Calculated properties

| compound | method | remark | migration barrier for interstitial H in all three directions, by HSE06 [eV] |
|---|---|---|---|
| natisite-type lithium titanium silicate | a search for hops corrected in HSE06 (with a learned potential, which alone relaxed some or all structures) | here with no correction for the supercell's size | 0.685 |